Simulation summary

| compound | theory | unit cell volume [Å³] | number of formula units Z | volume per atom [Å³] |
|---|---|---|---|---|
| M'-YTaO4 | GGA-PBE | 151.2 | 2 | 12.60 |